Computed values

PBEsol predicts that CaRu2P2 (I4/mmm) has a mean coefficient of linear thermal expansion at T = 300 K of 10.76 ×10⁻⁶ K⁻¹, a Grüneisen constant γ at 300 K of 1.556, an isobaric heat capacity at 300 K of 112.25 J/(mol K) and a S_298.15 of 121.90 J/(mol K).

r²SCAN gives La2GeSi2 (#63) an energy above the convex hull of 16 meV per atom, a cohesion energy of 5.01 eV/atom, a DOS at EF of 0.49 per eV per atom, a band value of the electronic specific heat coefficient of 5.85 mJ/(mol K²) and a calculated density of 5.65 g/cm3.